Q: What does GLLB-SC give for Ge2ON2 [Cmc21, #36]?
A: The calculated band gap in GLLB-SC is 4.83 eV.